Simulation summary

r2SCAN run on Y3RuSn2 (#62), Sn-119 Moessbauer spectrometry finished: average isomer shift relative to CaSnO3 or SnO2 = 1.77 mm/s
r2SCAN+rVV10 run on Bi2Sn3S8 (#12), Sn-119 Moessbauer spectrometry finished: average isomer shift relative to CaSnO3 or SnO2 = 2.05 mm/s
r2SCAN run on MnCo2Sn3 (Cmmm), 119Sn Mössbauer spectrum finished: average isomer shift relative to CaSnO3 or SnO2 = 1.83 mm/s
r2SCAN run on Ca2InSn5 (#55), Sn-119 Moessbauer spectrometry finished: average isomer shift relative to CaSnO3 or SnO2 = 2.57 mm/s